When AgBiO₂ (space group R3̄m, rhombohedral) is calculated with r²SCAN+D4, the unit-cell volume (hexagonal axes) is 218.7 Å³, the number of atoms in the cell is 12 and the volume per atom is 18.22 Å³.
We ran HSE06+D3 on strontium chloride (space group P3̄m1, trigonal) and found that its unit cell volume (Z = 1) is 97.85 Å³ and its volume per atom is 32.62 Å³.
We ran PBEsol on Ag₃Zn (space group Pm3̄m, cubic) and found that its unit cell volume (4 atoms) is 63.95 Å³.
When InGaSSe (space group R3m) is calculated with PBE+D3(BJ), the unit cell volume (hexagonal axes) is 302.4 Å³ and the number of formula units Z is 3.
When AlB5P6 (space group Amm2) is calculated with r²SCAN+rVV10, the cell volume (24 atoms) is 419.2 Å³.
We ran r²SCAN+rVV10 on AgS₂IO₈ (space group C2/m, monoclinic) and found that its cell volume V is 330.5 Å³ and its number of atoms in the cell is 24.
When MnCo₃Al₂ (space group P4/mmm, tetragonal) is calculated with r2SCAN, the unit cell volume (6 atoms) is 69.00 Å³ and the volume per atom is 11.50 Å³.
We ran PBEsol on Na₂HfCl₄Br₂ (space group C2/m, monoclinic) and found that its unit cell volume (18 atoms) is 514.4 Å³ and its volume per atom is 28.58 Å³.
When ZrHf₃O₈ (space group P2/m, monoclinic) is calculated with PBE, the unit cell volume is 154.2 Å³ and the number of formula units Z is 1.
We ran HSEsol on LuMgHgAuS₄ (space group P2/m, monoclinic) and found that its volume of the unit cell is 192.6 Å³ and its number of atoms in the cell is 8.
We ran SCAN on HfZrO4 (space group P-4m2) and found that its volume of the conventional unit cell (6 atoms) is 66.40 Å³.
We ran r2SCAN on As₃Al₅N₇P (space group P3m1, trigonal) and found that its unit-cell volume is 229.6 Å³ and its number of formula units Z is 1.
We ran r²SCAN+rVV10 on HfSnPtSe₃S₃ (space group P1, triclinic) and found that its cell volume is 213.2 Å³ and its number of atoms in the cell is 9.
When K3NbO8 (space group I-42m) is calculated with MACE-MPA-0 (machine-learned potential), the cell volume V is 391.1 Å³ and the number of formula units Z is 2.
We ran r²SCAN+rVV10 on Cs₂SrScBr₆ (space group P6̄m2, hexagonal) and found that its unit cell volume is 724.2 Å³ and its number of atoms in the cell is 20.
When ScTaO₃F₂ (space group Pba2, orthorhombic) is calculated with PBE0, the unit-cell volume (28 atoms) is 366.5 Å³.